DFT results

According to SCAN+rVV10, TeAs2 (space group P-3m1) has a unit cell volume (9 atoms) of 217.5 Å³ and a volume per atom of 24.16 Å³. According to PET-MAD-S 1.6 (machine-learned potential), TiPtSi2 (space group Pmn2_1) has a unit cell volume (Z = 2) of 114.6 Å³. According to r²SCAN+D3(BJ), Ta2SnS6 (space group C2/m) has a unit cell volume (Z = 2) of 394.0 Å³ and a volume per atom of 21.89 Å³. According to HSE06, RuTlF6 (space group R-3m) has a unit cell volume (hexagonal axes, 24 atoms) of 423.4 Å³. At the SevenNet-0 (machine-learned potential) level, ReFe3Ge8 (space group C222) (remark: doubtful: it relaxed to a cell whose proportions differ from the given one's by over 8%) shows a unit cell volume of 367.3 Å³ and a number of atoms in the cell of 24. At the PBEsol level, Sc2Pt10SbAs (space group I4/mmm) shows a unit cell volume (28 atoms) of 462.0 Å³. At the PBE level, Na5LiAs (space group P4/nmm) shows a unit cell volume of 427.3 Å³ and a number of formula units Z of 2. At the PET-OMat-S (machine-learned potential) level, SrPb2Te2Se (space group Immm) shows a unit cell volume of 412.5 Å³ and a number of atoms in the cell of 12. According to r²SCAN+U, AgV2O5 (space group Pnma) has a unit cell volume (32 atoms) of 421.8 Å³ and a volume per atom of 13.18 Å³. At the PET-OMat-S (machine-learned potential) level, TiGeSi (space group Fdd2) shows a unit cell volume (Z = 8) of 364.0 Å³ and a volume per atom of 15.17 Å³. According to r²SCAN+rVV10, Hf2NF2 (space group P-3m1) has a unit cell volume (Z = 1) of 62.15 Å³. According to r²SCAN, Sc8CSe4S3 (space group R-3m) has a unit cell volume (hexagonal axes, Z = 3) of 883.7 Å³.